We ran PBEsol+DMFT on monoclinic Ta2AlTiC4 (P2/m, #10) and found that its Sommerfeld coefficient is 4.032 mJ/(mol K²).
Experiment gives GaSb (F-43m) a Grüneisen parameter of 0.75 (high-temperature value, thermal expansion) and a heat capacity of 48.5 J/(mol K) (298.15 K). Experiment gives GaSb (zincblende, F-43m) a linear thermal expansion coefficient of 6.7 10⁻⁶/K and a linear thermal expansion coefficient of 6.9 10⁻⁶/K (300 K). When rhombohedral GaSb (R-3m, #166) is calculated with PET-OMAD-S (machine-learned potential), the lowest Γ-point phonon frequency excluding acoustic modes (imaginary reported as negative) is 31.21 1/cm, the average linear CTE at room temperature is 5.940 ppm/K, the α⊥c(300 K) is 15.06 ppm/K, the linear thermal expansivity along c at room temperature is -12.29 ppm/K, the overall Grueneisen parameter (T = 300 K) is 0.598 and the isobaric heat capacity at room temperature is 47.94 J/(mol K).
We ran r²SCAN on trigonal Nb10Ge6C (P-31m, #162) and found that its energy above the convex hull is 0.0 meV per atom, its cohesion energy is 6.21 eV/atom, its electronic DOS g(EF) is 0.54 per eV per atom, its unenhanced Sommerfeld coefficient γ is 21.8 mJ/(mol K²) and its density ρ is 8.44 g/cm^3.
We ran r²SCAN on Cs4CaMg3F12 (R-3m) and found that its isochoric molar heat capacity at 50 K is 122 J/(mol K), its isochoric molar heat capacity at 100 K is 250 J/(mol K), its isochoric molar heat capacity at 200 K is 388 J/(mol K), its isochoric molar heat capacity at 298 K is 440 J/(mol K), its isochoric molar heat capacity at 600 K is 482 J/(mol K) and its isochoric molar heat capacity at 1000 K is 492 J/(mol K).
We ran r2SCAN+rVV10 on monoclinic PuAgCsSeS2 (P2_1/m, #11) and found that its energy above the convex hull is 23 meV per atom, its cohesion energy is 4.13 eV/atom, its electronic DOS g(EF) is 0.27 per eV per atom, its unenhanced Sommerfeld coefficient γ is 3.78 mJ/(mol K²), its density ρ is 5.99 g/cm^3 and its spin-orbit-corrected formation energy per atom is -1.395 eV/atom.
When orthorhombic Ru2MgO5 (Pmn2_1, #31) is calculated with PET-OMat, harmonic, at constant volume, on a structure that the potential relaxed and DFT didn't, the harmonic vibrational heat capacity at T = 298 K using a machine-learning force field (MLFF) is 147.2 J/(mol K).
We ran r²SCAN on orthorhombic Co5Ti3 (Cmmm, #65) and found that its energy above the convex hull is 28 meV per atom, its cohesion energy is 4.99 eV/atom, its electronic DOS g(EF) is 0.45 per eV per atom, its unenhanced Sommerfeld coefficient γ is 8.48 mJ/(mol K²) and its density ρ is 7.23 g/cm^3.
When orthorhombic Pd5Ba2Si4 (Fmmm, #69) is calculated with r²SCAN, the energy above the convex hull is 69 meV per atom, the cohesion energy is 4.62 eV/atom, the electronic DOS g(EF) is 0.42 per eV per atom, the unenhanced Sommerfeld coefficient γ is 10.9 mJ/(mol K²) and the density ρ is 6.83 g/cm^3.
When orthorhombic AlCaSr2Ge2 (Ibam, #72) is calculated with r²SCAN, the energy above the convex hull is 117 meV per atom, the cohesion energy is 3.38 eV/atom, the electronic DOS g(EF) is 0.37 per eV per atom, the unenhanced Sommerfeld coefficient γ is 5.22 mJ/(mol K²) and the density ρ is 3.69 g/cm^3.
We ran PBEsol+DMFT on orthorhombic WNb2TaO8 (Imm2, #44) and found that its Sommerfeld coefficient is 17.62 mJ/(mol K²).
We ran r²SCAN on Zr21S8 (I4/m) and found that its energy above the convex hull is 12 meV per atom, its cohesion energy is 5.96 eV/atom, its electronic DOS g(EF) is 0.72 per eV per atom, its unenhanced Sommerfeld coefficient γ is 49.0 mJ/(mol K²) and its density ρ is 6.28 g/cm^3.
We ran r²SCAN on orthorhombic Pt3Nb (Pmmn, #59) and found that its isochoric molar heat capacity at 50 K is 37.6 J/(mol K), its isochoric molar heat capacity at 100 K is 73.6 J/(mol K), its isochoric molar heat capacity at 200 K is 92.0 J/(mol K), its isochoric molar heat capacity at 298 K is 96.0 J/(mol K), its isochoric molar heat capacity at 600 K is 98.8 J/(mol K) and its isochoric molar heat capacity at 1000 K is 99.6 J/(mol K).
When orthorhombic Rh3Li2B2 (Pbam, #55) is calculated with r²SCAN, the energy above the convex hull is 0.0 meV per atom, the cohesion energy is 5.08 eV/atom, the electronic DOS g(EF) is 0.16 per eV per atom, the unenhanced Sommerfeld coefficient γ is 2.73 mJ/(mol K²) and the density ρ is 7.43 g/cm^3.
When tetragonal ordered Ta0.8Nb0.2Mo (P4/mmm, #123) is calculated with r²SCAN, the energy above the convex hull is 3 meV per atom, the cohesion energy is 6.82 eV/atom, the electronic DOS g(EF) is 0.59 per eV per atom, the unenhanced Sommerfeld coefficient γ is 2.78 mJ/(mol K²), the density ρ is 12.95 g/cm^3 and the spin-orbit-corrected formation energy per atom is -0.189 eV/atom.
We ran r²SCAN on orthorhombic PdGe4 (Ccce, #68) and found that its energy above the convex hull is 242 meV per atom, its cohesion energy is 3.85 eV/atom, its electronic DOS g(EF) is 0.28 per eV per atom, its unenhanced Sommerfeld coefficient γ is 3.30 mJ/(mol K²) and its density ρ is 7.38 g/cm^3.
When triclinic Ga2Au2Cu5 (P-1, #2) is calculated with r²SCAN, the energy above the convex hull is 80 meV per atom, the cohesion energy is 3.59 eV/atom, the electronic DOS g(EF) is 0.25 per eV per atom, the unenhanced Sommerfeld coefficient γ is 5.22 mJ/(mol K²), the density ρ is 11.17 g/cm^3 and the spin-orbit-corrected formation energy per atom is -0.037 eV/atom.